Simulation summary

ZnCd₂S₃ (space group Imm2, orthorhombic), indium dopant on a cadmium site, under the most favorable growth conditions for the defect
functional: r2SCAN with HSE06 band edges
defect formation energy E^f for a mid-gap Fermi level: -0.47 eV